Calculated properties

At the r2SCAN level, CrCo (R-3m) shows a cell volume V (hexagonal axes) of 63.55 Å³, a number of atoms in the cell of 6 and a volume per atom of 10.59 Å³.

According to MACE-MPA-0 (machine-learned potential), tetragonal NiCu2Al4 (I4/mmm, #139) has a conventional cell volume (Z = 2) of 198.6 Å³.